Computed values

formula & space group & case & method & remark & Seebeck coefficient (1e+18 cm⁻³ doping, 900 K) [uV/K] & Seebeck coefficient (1e+19 cm⁻³ doping, 900 K) [uV/K] & Seebeck coefficient (1e+20 cm⁻³ doping, 900 K) [uV/K] & Seebeck coefficient (1e+21 cm⁻³ doping, 900 K) [uV/K] \\
\hline
cubic Ag$_{3}$AsO$_{4}$ & P$\bar{4}$3n & holes in the valence band & r²SCAN + SOC & The undoped crystal's own electrons and holes change the coefficient by 10 μV/K or more up to 10²⁰ per cm³ at 300 K, up to 10²⁰ at 600 K and up to 10²¹ at 900 K, and the second set's often at heavier doping and lower temperature too. Those values, of which some even have their sign reversed, hang on the gap, and on giving electrons and holes the same relaxation time. r2SCAN usually makes a gap too narrow. HSE06 gives these bands a gap of 1.23 eV & -88 & -85 & -40 & 157 \\
LiBa2GaS4 & P21/m & holes & r²SCAN + SOC & - & 685 & 487 & 291 & 113 \\
brannerite CdV$_{2}$O$_{6}$ & - & electrons in the conduction band & r²SCAN + SOC & - & -863 & -665 & -467 & -270 \\
orthorhombic LiTaO$_{3}$ & Pnma & holes in the valence band & HSE06 + SOC & - & 832 & 634 & 436 & 239 \\